compound	symmetry	theory	result
Sr2Ag2Sn	P4/mbm	r2SCAN meta-GGA	mean Sr Bader volume 20.4 Å³; mean Ag Bader volume 30.1 Å³; mean Sn Bader volume 41.0 Å³
CaPtGe3	I4mm	r2SCAN meta-GGA	mean Ca Bader volume 14.3 Å³; mean Pt Bader volume 25.7 Å³; mean Ge Bader volume 19.7 Å³
AgB2PO6	C2/c	r²SCAN+rVV10	mean Ag Bader volume 17.6 Å³; mean B Bader volume 1.4 Å³; mean P Bader volume 2.8 Å³; mean O Bader volume 14.7 Å³
Fr2NaSbBr6	Fm-3m	r²SCAN+rVV10	mean Fr Bader volume 44.8 Å³; mean Na Bader volume 9.0 Å³; mean Sb Bader volume 19.6 Å³; mean Br Bader volume 40.2 Å³